DFT results

compound & space group & case & functional & remark & result \\
\hline
tetragonal CuInGeSe$_{4}$ & I-4, no. 82 & selenium vacancy defect & r2SCAN+rVV10 with HSE06 band edges & - & zero phonon line (hole capture at charge -1) 1.41 eV; relaxation energy (hole capture at charge -1) 0.28 eV; mean phonon energy (hole capture at charge -1) 16 meV; lower bound on the Huang Rhys factor (hole capture at charge -1) 17.7; classical barrier to nonradiative capture (hole capture at charge -1) 1.16 eV; emission peak if radiative (hole capture at charge -1) 1.13 eV \\
4H-carborundum & - & carbon-site rhodium, site 2a: 0 0 0.19 & DD-RSH-CAM & - & zero phonon line (hole capture at charge 0) 2.61 eV; relaxation energy (hole capture at charge 0) 0.90 eV; mean phonon energy (hole capture at charge 0) 51 meV; classical barrier to nonradiative capture (hole capture at charge 0) 0.82 eV; emission peak if radiative (hole capture at charge 0) 1.71 eV; emission width at 300 K (hole capture at charge 0) 0.58 eV \\
orthorhombic ordered CdSe$_{0.75}$S$_{0.25}$ & Pmn2$_{1}$, no. 31 & cadmium-site iron, site 2a: 0 0.83 0.48 & r2SCAN+rVV10 with HSE06 band edges & - & zero phonon line (hole capture at charge 0) 0.91 eV; relaxation energy (hole capture at charge 0) 0.22 eV; mean phonon energy (hole capture at charge 0) 26 meV; lower bound on the Huang Rhys factor (hole capture at charge 0) 8.3; classical barrier to nonradiative capture (hole capture at charge 0) 0.55 eV; emission peak if radiative (hole capture at charge 0) 0.69 eV \\
trirutile magnesium ditantalate & - & magnesium on the tantalum site & r2SCAN with HSE06 band edges & further charges may be stable & zero phonon line (electron capture at charge -2) 3.45 eV; relaxation energy (electron capture at charge -2) 1.79 eV; mean phonon energy (electron capture at charge -2) 53 meV; lower bound on the Huang Rhys factor (electron capture at charge -2) 33.7; classical barrier to nonradiative capture (electron capture at charge -2) 0.39 eV; emission peak if radiative (electron capture at charge -2) 1.66 eV \\
tetragonal lead(II) titanate & P4mm, no. 99 & oxygen vacancy defect, at (0.5, 0.5, 0.84) on the 1b Wyckoff position & DD-RSH-CAM & further charges may be stable & zero phonon line (hole capture at charge +1) 2.20 eV; relaxation energy (hole capture at charge +1) 1.22 eV; mean phonon energy (hole capture at charge +1) 86 meV; lower bound on the Huang Rhys factor (hole capture at charge +1) 14.1 \\
Ba3P6O6N8 & P-3 & Ba vacancy, site 1a at 0 0 0 & r2SCAN with HSE06 band edges & further charges may be stable & zero phonon line (electron capture at charge -1) 5.06 eV; relaxation energy (electron capture at charge -1) 1.03 eV; mean phonon energy (electron capture at charge -1) 87 meV; lower bound on the Huang Rhys factor (electron capture at charge -1) 11.8; classical barrier to nonradiative capture (electron capture at charge -1) 3.93 eV; emission peak if radiative (electron capture at charge -1) 4.03 eV \\
rock salt barium monotelluride & - & barium-site sodium & r2SCAN+rVV10 with HSE06 band edges & further charges may be stable & zero phonon line (electron capture at charge 0) 2.01 eV; relaxation energy (electron capture at charge 0) 0.30 eV; mean phonon energy (electron capture at charge 0) 14 meV; lower bound on the Huang Rhys factor (electron capture at charge 0) 21.9; classical barrier to nonradiative capture (electron capture at charge 0) 2.47 eV; emission peak if radiative (electron capture at charge 0) 1.71 eV \\
NaBS2 & R-3c & S vacancy, site 18e at 0.24 0 0.25 & r2SCAN with HSE06 band edges & further charges may be stable & zero phonon line (hole capture at charge 0) 1.86 eV; relaxation energy (hole capture at charge 0) 1.07 eV; mean phonon energy (hole capture at charge 0) 56 meV; lower bound on the Huang Rhys factor (hole capture at charge 0) 19.2; classical barrier to nonradiative capture (hole capture at charge 0) 0.15 eV; emission peak if radiative (hole capture at charge 0) 0.79 eV \\
monoclinic K$_{3}$VO$_{3}$S & P2$_{1}$/m, no. 11 & sulfur self-interstitial & r2SCAN with HSE06 band edges & - & zero phonon line (electron capture at charge -1) 0.63 eV; relaxation energy (electron capture at charge -1) 0.72 eV; mean phonon energy (electron capture at charge -1) 35 meV; lower bound on the Huang Rhys factor (electron capture at charge -1) 20.4; classical barrier to nonradiative capture (electron capture at charge -1) 0.00 eV \\
monoclinic ZnMo$_{2}$O$_{7}$ & P2$_{1}$, no. 4 & oxygen vacancy defect, site 2a: 0.25 0.79 0.41 & r2SCAN with HSE06 band edges & From another starting structure this defect rearranged the whole cell, so a lower form exists, its energies are upper limits, and its levels may be wrong & zero phonon line (hole capture at charge +1) 2.86 eV; relaxation energy (hole capture at charge +1) 1.11 eV; mean phonon energy (hole capture at charge +1) 82 meV; lower bound on the Huang Rhys factor (hole capture at charge +1) 13.5; classical barrier to nonradiative capture (hole capture at charge +1) 0.70 eV; emission peak if radiative (hole capture at charge +1) 1.75 eV \\
HgCd3S4 & P-43m & Cr on Cd's site & r2SCAN+rVV10 with HSE06 band edges & - & zero phonon line (hole capture at charge 0) 1.05 eV; relaxation energy (hole capture at charge 0) 0.31 eV; mean phonon energy (hole capture at charge 0) 29 meV; lower bound on the Huang Rhys factor (hole capture at charge 0) 10.6; classical barrier to nonradiative capture (hole capture at charge 0) 0.44 eV; emission peak if radiative (hole capture at charge 0) 0.74 eV \\
Li2(OH)I & Pnma & interstitial I & r2SCAN with HSE06 band edges & - & zero phonon line (electron capture at charge 0) 3.48 eV; relaxation energy (electron capture at charge 0) 0.97 eV; mean phonon energy (electron capture at charge 0) 36 meV; classical barrier to nonradiative capture (electron capture at charge 0) 1.61 eV; emission peak if radiative (electron capture at charge 0) 2.50 eV; emission width at 300 K (electron capture at charge 0) 0.57 eV \\
monoclinic BaSi(PO$_{4}$)$_{2}$ & C2/m, no. 12 & silicon-site aluminum & r2SCAN with HSE06 band edges & further charges may be stable & zero phonon line (electron capture at charge 0) 5.90 eV; relaxation energy (electron capture at charge 0) 1.59 eV; mean phonon energy (electron capture at charge 0) 94 meV; lower bound on the Huang Rhys factor (electron capture at charge 0) 16.9; classical barrier to nonradiative capture (electron capture at charge 0) 2.90 eV; emission peak if radiative (electron capture at charge 0) 4.30 eV \\
monoclinic BaV$_{2}$TeO$_{8}$ & P2$_{1}$/c, no. 14 & interstitial hydrogen & r2SCAN with HSE06 band edges & - & zero phonon line (hole capture at charge 0) 1.94 eV; relaxation energy (hole capture at charge 0) 0.82 eV; mean phonon energy (hole capture at charge 0) 86 meV; emission peak if radiative (hole capture at charge 0) 1.12 eV; emission width at 300 K (hole capture at charge 0) 0.65 eV \\
orthorhombic Sr$_{2}$PO$_{3}$N & Pnma, no. 62 & nitrogen self-interstitial & r2SCAN with HSE06 band edges & - & zero phonon line (hole capture at charge -1) 2.84 eV; relaxation energy (hole capture at charge -1) 1.31 eV; mean phonon energy (hole capture at charge -1) 74 meV; classical barrier to nonradiative capture (hole capture at charge -1) 0.45 eV; emission peak if radiative (hole capture at charge -1) 1.53 eV; emission width at 300 K (hole capture at charge -1) 0.77 eV \\
cubic diyttrium tricarbonate (Y$_{2}$(CO$_{3}$)$_{3}$) & I2$_{1}$3, no. 199 & oxygen vacancy defect, at (0.48, 0, 0.25) on the 12b Wyckoff position & r2SCAN with HSE06 band edges & - & zero phonon line (electron capture at charge +1) 4.45 eV; relaxation energy (electron capture at charge +1) 2.08 eV; mean phonon energy (electron capture at charge +1) 97 meV; classical barrier to nonradiative capture (electron capture at charge +1) 0.68 eV; emission peak if radiative (electron capture at charge +1) 2.37 eV; emission width at 300 K (electron capture at charge +1) 1.08 eV \\
Zr2Pt2GaBi & I-42d & Bi vacancy & r2SCAN with HSE06 band edges & further charges may be stable & zero phonon line (hole capture at charge -1) 0.71 eV; relaxation energy (hole capture at charge -1) 0.10 eV; mean phonon energy (hole capture at charge -1) 19 meV; lower bound on the Huang Rhys factor (hole capture at charge -1) 5.2; classical barrier to nonradiative capture (hole capture at charge -1) 0.95 eV; emission peak if radiative (hole capture at charge -1) 0.61 eV \\
Mg2InSbN4 & Pmn21 & Si on Sb's site & r2SCAN with HSE06 band edges & - & zero phonon line (electron capture at charge 0) 1.19 eV; relaxation energy (electron capture at charge 0) 0.52 eV; mean phonon energy (electron capture at charge 0) 67 meV; lower bound on the Huang Rhys factor (electron capture at charge 0) 7.8; classical barrier to nonradiative capture (electron capture at charge 0) 0.22 eV; emission peak if radiative (electron capture at charge 0) 0.67 eV \\
YAG (yttrium aluminium garnet) & - & yttrium-site ruthenium & r2SCAN with HSE06 band edges & - & zero phonon line (electron capture at charge +1) 3.72 eV; relaxation energy (electron capture at charge +1) 1.26 eV; mean phonon energy (electron capture at charge +1) 62 meV; lower bound on the Huang Rhys factor (electron capture at charge +1) 20.3; classical barrier to nonradiative capture (electron capture at charge +1) 1.20 eV; emission peak if radiative (electron capture at charge +1) 2.46 eV \\
orthorhombic BiMg$_{2}$O$_{2}$(PO$_{4}$) & Pnma, no. 62 & magnesium-site aluminum, 4c position, (x, y, z) = (0.4, 0.25, 0.19) & r2SCAN with HSE06 band edges & further charges may be stable & zero phonon line (hole capture at charge 0) 3.90 eV; relaxation energy (hole capture at charge 0) 1.42 eV; mean phonon energy (hole capture at charge 0) 43 meV; lower bound on the Huang Rhys factor (hole capture at charge 0) 33.4; classical barrier to nonradiative capture (hole capture at charge 0) 1.08 eV; emission peak if radiative (hole capture at charge 0) 2.48 eV \\
triclinic Al$_{11}$O$_{15}$N & P1, no. 1 & nitrogen on the aluminum site, site 1a: 0.52 0.24 0.86 & r2SCAN with HSE06 band edges & further charges may be stable & zero phonon line (hole capture at charge -1) 3.32 eV; relaxation energy (hole capture at charge -1) 2.32 eV; mean phonon energy (hole capture at charge -1) 70 meV; classical barrier to nonradiative capture (hole capture at charge -1) 0.11 eV \\
rhombohedral ScSiSe$_{3}$ & R-3, no. 148 & selenium vacancy defect & r2SCAN+rVV10 with HSE06 band edges & - & zero phonon line (electron capture at charge +1) 1.13 eV; relaxation energy (electron capture at charge +1) 0.66 eV; mean phonon energy (electron capture at charge +1) 27 meV; lower bound on the Huang Rhys factor (electron capture at charge +1) 24.7; classical barrier to nonradiative capture (electron capture at charge +1) 0.08 eV; emission peak if radiative (electron capture at charge +1) 0.46 eV \\
cubic Ba$_{2}$GaNbO$_{6}$ & Fm-3m, no. 225 & oxygen vacancy defect & r2SCAN with HSE06 band edges & - & zero phonon line (hole capture at charge +1) 3.28 eV; relaxation energy (hole capture at charge +1) 0.97 eV; mean phonon energy (hole capture at charge +1) 57 meV; lower bound on the Huang Rhys factor (hole capture at charge +1) 17.1; emission peak if radiative (hole capture at charge +1) 2.31 eV \\
orthorhombic La$_{2}$SiO$_{4}$Se & Pbcm, no. 57 & lanthanum-site zirconium, 4d position, fractional coordinates 0.38, 0.54, 0.25 & r2SCAN with HSE06 band edges & - & zero phonon line (hole capture at charge 0) 2.01 eV; relaxation energy (hole capture at charge 0) 0.72 eV; mean phonon energy (hole capture at charge 0) 46 meV; lower bound on the Huang Rhys factor (hole capture at charge 0) 15.7; classical barrier to nonradiative capture (hole capture at charge 0) 0.57 eV; emission peak if radiative (hole capture at charge 0) 1.28 eV \\
triclinic strontium metasilicate (SrSiO$_{3}$) & P-1, no. 2 & oxygen vacancy defect, Wyckoff position 2i (0.43, 0.37, 0.4) & r2SCAN with HSE06 band edges & further charges may be stable & zero phonon line (hole capture at charge +1) 3.24 eV; relaxation energy (hole capture at charge +1) 3.35 eV \\
tetragonal Ba$_{4}$Bi$_{2}$O & I4mm, no. 107 & bismuth vacancy defect, site 2a: 0 0 0.53 & r2SCAN+rVV10 with HSE06 band edges & - & zero phonon line (hole capture at charge +1) 0.62 eV; relaxation energy (hole capture at charge +1) 0.43 eV; mean phonon energy (hole capture at charge +1) 14 meV; lower bound on the Huang Rhys factor (hole capture at charge +1) 30.3; classical barrier to nonradiative capture (hole capture at charge +1) 0.02 eV \\
SrCaZnP2 & Cmc21 & Zn vacancy & r2SCAN with HSE06 band edges & further charges may be stable & zero phonon line (electron capture at charge +2) 0.52 eV; relaxation energy (electron capture at charge +2) 0.26 eV; mean phonon energy (electron capture at charge +2) 20 meV; lower bound on the Huang Rhys factor (electron capture at charge +2) 12.8; classical barrier to nonradiative capture (electron capture at charge +2) 0.07 eV \\
monoclinic wolframite scandium orthoniobate & - & oxygen self-interstitial & r2SCAN with HSE06 band edges & - & zero phonon line (hole capture at charge -1) 2.82 eV; relaxation energy (hole capture at charge -1) 1.99 eV; emission width at 300 K (hole capture at charge -1) 0.80 eV \\
K2Ca6Si4O15 & P2/c & Al on Si's site, site 4g at 0.22 0.21 0.24 & r2SCAN with HSE06 band edges & - & zero phonon line (electron capture at charge 0) 5.37 eV; relaxation energy (electron capture at charge 0) 0.91 eV; mean phonon energy (electron capture at charge 0) 67 meV; lower bound on the Huang Rhys factor (electron capture at charge 0) 13.7; classical barrier to nonradiative capture (electron capture at charge 0) 5.45 eV; emission peak if radiative (electron capture at charge 0) 4.46 eV \\
K4Er3ScO8 & R-3m & Er on K's site, site 3a at 0 0 0 & r2SCAN with HSE06 band edges & further charges may be stable & zero phonon line (hole capture at charge +1) 4.35 eV; relaxation energy (hole capture at charge +1) 1.25 eV; mean phonon energy (hole capture at charge +1) 51 meV; lower bound on the Huang Rhys factor (hole capture at charge +1) 24.4; classical barrier to nonradiative capture (hole capture at charge +1) 1.91 eV; emission peak if radiative (hole capture at charge +1) 3.10 eV \\
orthorhombic zinc germanium dinitride & Pna2$_{1}$, no. 33 & zinc vacancy defect & r2SCAN with HSE06 band edges & - & zero phonon line (electron capture at charge -1) 1.80 eV; relaxation energy (electron capture at charge -1) 0.53 eV; mean phonon energy (electron capture at charge -1) 60 meV; lower bound on the Huang Rhys factor (electron capture at charge -1) 8.8; classical barrier to nonradiative capture (electron capture at charge -1) 0.77 eV; emission peak if radiative (electron capture at charge -1) 1.27 eV \\
cubic SrTiO3 & Pm-3m & Cu on Sr's site & HSE06 & The perfect crystal gains by a distortion that a defect or a carrier set off in another calculation, so it is probably unstable at 0 K, and these numbers are for the undistorted form & zero phonon line (electron capture at charge +1) 2.39 eV; relaxation energy (electron capture at charge +1) 1.13 eV; mean phonon energy (electron capture at charge +1) 75 meV; lower bound on the Huang Rhys factor (electron capture at charge +1) 15.2; classical barrier to nonradiative capture (electron capture at charge +1) 0.35 eV; emission peak if radiative (electron capture at charge +1) 1.25 eV \\